Ag3Sn5P6 (space group I-43m) by r2SCAN+rVV10 => unit-cell volume (Z = 4) 1281 Å³, volume per atom 22.88 Å³
Sr3SnO (space group P63/mmc) by r²SCAN => unit cell volume 552.0 Å³, number of atoms in the cell 20, volume per atom 27.60 Å³
CdPbSeTe (space group P4/nmm) by GGA-PBEsol => unit cell volume (8 atoms) 227.5 Å³
Ba2Sn3 (space group Immm) by GGA-PBE => volume of the unit cell 375.0 Å³, number of atoms in the cell 10